Calculated properties

* trigonal KZr5N6 in P-3m1, #164: r2SCAN magnetic moment per atom 0.0 μB per atom